Calculated properties

Crystal  Space group  Case  Functional  Remark  Result
Si  -  S<sub>Si</sub>–Sn<sub>Si</sub> pair  r2SCAN  -  transition level above valence band (+2/+1) 0.30 eV; transition level above valence band (+1/0) 0.64 eV
cubic Sm<sub>3</sub>Au<sub>3</sub>Bi<sub>4</sub>  I-43d, #220  Zr<sub>Sm</sub> center  DD-RSH-CAM  4f levels left out  transition level above valence band (+1/0) 0.60 eV; transition level below conduction band (+1/0) 0.00 eV